Computed values

Within r2SCAN+rVV10 with HSE06 band edges, a Hg vacancy in CdHgTe2 (space group P-4m2, #115) is found to have a transition level ε(0/-2) measured from the VBM of 0.25 eV and a transition level ε(0/-2) measured down from the CBM of 0.47 eV.
The (100) surface of MnCr2TaO8 (space group Cmmm) (9.5 Å film) was studied in PBEsol+DMFT (remark: not the ground state), where its largest long-lived d-shell local moment in the paramagnetic state equals 3.889 μB and its maximum equal-time d-shell moment equals 3.971 μB.